Compound  Symmetry  Method  Result
Re1 Ti2  I4/mmm  r²SCAN  volume of the conventional unit cell 96.24 Å³; number of formula units Z 2
Fe1 Mn3 Ni6 Pt2  Pmm2  MACE-MPA-0 (machine-learned potential)  volume of the conventional unit cell 150.6 Å³; number of atoms in the cell 12; volume per atom 12.55 Å³
Li1 Nb2 O6 Sc1  P4/mmm  GGA-PBE  volume of the conventional unit cell (Z = 1) 125.3 Å³
Bi2 O2 Se1  I4/mmm  GGA-PBEsol  volume of the conventional unit cell 182.4 Å³; number of atoms in the cell 10
Pd3 Ti4 V1  P4/mmm  r²SCAN  volume of the conventional unit cell (Z = 1) 123.5 Å³
Hf1 O3 Pb1  R3m  r²SCAN  volume of the conventional unit cell (hexagonal axes) 213.4 Å³; number of atoms in the cell 15
Ga3 Mg1 Y4  P4/mmm  PET-OMat-S (machine-learned potential)  volume of the conventional unit cell 189.5 Å³; number of atoms in the cell 8
C2 Ge2 Ti1 V3  P3m1  HSE  volume of the conventional unit cell (8 atoms) 94.84 Å³
Ca1 Mg1 P2 Zn1  P2/m  r²SCAN  volume of the conventional unit cell (Z = 2) 202.0 Å³
S1 Sb2 Te2  Pnma  r2SCAN+rVV10  volume of the conventional unit cell 599.8 Å³; number of atoms in the cell 20
CaIrO3F  P63/mmc  r²SCAN  volume of the conventional unit cell (Z = 2) 185.0 Å³
Cs3 O4 Re1  I4̄2m  HSE  volume of the conventional unit cell 393.3 Å³; number of formula units Z 2; volume per atom 24.58 Å³